Zn2TeSe (P-4m2), holes by PBEsol on HSE06 bands with spin–orbit coupling → m*_cond ∥ a at T = 300 K 0.39 mₑ, conductivity effective mass along the c axis at 300 K 0.67 mₑ